Calculations on CsLiPbSe2 in C2/m, #12 with r2SCAN with spin–orbit coupling yield a valence spin splitting of 0.00 meV, a valence spin splitting coefficient α of 0.00 eV Å, a conduction spin splitting of 0.00 meV and a conduction spin splitting coefficient α of 0.00 eV Å.
Calculations on BaCd2Ti2O7 in Imm2, #44 with DFT-HSE06 yield a computed least direct gap of 4.10 eV and a computed band gap with spin-orbit coupling of 3.28 eV.
Calculations on a lutetium interstitial in zircon-type LuVO4 (at the defect's most favorable μ limit) with r2SCAN with HSE06 band edges (remark: further charges may be stable) yield a formation energy with Fermi level in mid gap of 1.34 eV.
With PET-OMat-S+D3(BJ) (machine-learned potential), we obtain for a sheet of BiSBr in P21/m, #11 (5 layers thick) a cleavage energy of 0.24 J/m².